[r²SCAN] Al4P3As (space group R-3m, rhombohedral): volume of the conventional unit cell (hexagonal axes) = 397.6 Å³, number of formula units Z = 3, volume per atom = 16.57 Å³